Task: estimate the r²SCAN result for Rb10Au4S [R-3m].
Answer: plasma energy 1.36 eV, root-mean-square Fermi velocity 2.35 ×10⁵ m/s, interconnect figure of merit ρλ 67.4 ×10⁻¹⁶ Ω m², ħω_p,min 0.85 eV, maximum Drude plasma frequency 1.56 eV and ρλ product along the best axis 52.4 ×10⁻¹⁶ Ω m²

Task: estimate the r²SCAN result for RuIrO4 [Cmmm].
Answer: plasma energy 2.47 eV, root-mean-square Fermi velocity 2.68 ×10⁵ m/s, interconnect figure of merit ρλ 23.6 ×10⁻¹⁶ Ω m², ħω_p,min 1.94 eV, maximum Drude plasma frequency 3.20 eV and ρλ product along the best axis 16.7 ×10⁻¹⁶ Ω m²

Task: estimate the r²SCAN result for CuAu3Zn [C2/c].
Answer: plasma energy 8.14 eV, root-mean-square Fermi velocity 12.4 ×10⁵ m/s, interconnect figure of merit ρλ 9.36 ×10⁻¹⁶ Ω m², ħω_p,min 7.42 eV, maximum Drude plasma frequency 8.73 eV and ρλ product along the best axis 8.05 ×10⁻¹⁶ Ω m²

Q: What does r²SCAN give for Ni4PtZn5 [P4/mmm]?
A: The plasma energy is 6.04 eV, the root-mean-square Fermi velocity is 7.97 ×10⁵ m/s, the interconnect figure of merit ρλ is 11.4 ×10⁻¹⁶ Ω m², the ħω_p,min is 5.60 eV, the maximum Drude plasma frequency is 6.82 eV and the ρλ product along the best axis is 8.80 ×10⁻¹⁶ Ω m².

Q: What does r²SCAN give for ZrTi2Ni2Pd2As4 [Pm]?
A: The plasma energy is 1.03 eV, the root-mean-square Fermi velocity is 2.07 ×10⁵ m/s, the interconnect figure of merit ρλ is 105 ×10⁻¹⁶ Ω m², the ħω_p,min is 0.88 eV, the maximum Drude plasma frequency is 1.17 eV and the ρλ product along the best axis is 84.4 ×10⁻¹⁶ Ω m².

Q: What does r²SCAN give for Mg8Au2Ga [Immm]?
A: The plasma energy is 5.59 eV, the root-mean-square Fermi velocity is 9.24 ×10⁵ m/s, the interconnect figure of merit ρλ is 15.2 ×10⁻¹⁶ Ω m², the ħω_p,min is 5.26 eV, the maximum Drude plasma frequency is 6.08 eV and the ρλ product along the best axis is 13.2 ×10⁻¹⁶ Ω m².

Q: What does r²SCAN give for Mn2FeSi [F-43m]?
A: The plasma energy is 1.70 eV, the root-mean-square Fermi velocity is 1.73 ×10⁵ m/s, the interconnect figure of merit ρλ is 30.9 ×10⁻¹⁶ Ω m² and the spin polarization P of the electric current is 100 %.

Task: estimate the r²SCAN result for LaCoAl4 [Cmcm].
Answer: plasma energy 4.01 eV, root-mean-square Fermi velocity 5.52 ×10⁵ m/s, interconnect figure of merit ρλ 18.0 ×10⁻¹⁶ Ω m², ħω_p,min 2.37 eV, maximum Drude plasma frequency 4.99 eV and ρλ product along the best axis 11.4 ×10⁻¹⁶ Ω m²

Task: estimate the r²SCAN result for Y3Cu6Ga5 [Immm].
Answer: plasma energy 4.10 eV, root-mean-square Fermi velocity 4.77 ×10⁵ m/s, interconnect figure of merit ρλ 15.6 ×10⁻¹⁶ Ω m², ħω_p,min 3.57 eV, maximum Drude plasma frequency 4.46 eV and ρλ product along the best axis 14.1 ×10⁻¹⁶ Ω m²

Q: What does r²SCAN give for Ba3Zn2In3 [Cmcm]?
A: The plasma energy is 2.49 eV, the root-mean-square Fermi velocity is 3.81 ×10⁵ m/s, the interconnect figure of merit ρλ is 33.4 ×10⁻¹⁶ Ω m², the ħω_p,min is 1.91 eV, the maximum Drude plasma frequency is 3.29 eV and the ρλ product along the best axis is 20.2 ×10⁻¹⁶ Ω m².

Task: estimate the r²SCAN result for LaRhCuSi2 [I-4m2].
Answer: plasma energy 4.56 eV, root-mean-square Fermi velocity 4.53 ×10⁵ m/s, interconnect figure of merit ρλ 12.3 ×10⁻¹⁶ Ω m², ħω_p,min 3.99 eV, maximum Drude plasma frequency 5.53 eV and ρλ product along the best axis 9.80 ×10⁻¹⁶ Ω m²

Task: estimate the r²SCAN result for Ti2RuRh9 [P4/mmm].
Answer: plasma energy 5.17 eV, root-mean-square Fermi velocity 4.44 ×10⁵ m/s, interconnect figure of merit ρλ 8.91 ×10⁻¹⁶ Ω m², ħω_p,min 3.72 eV, maximum Drude plasma frequency 5.75 eV and ρλ product along the best axis 7.25 ×10⁻¹⁶ Ω m²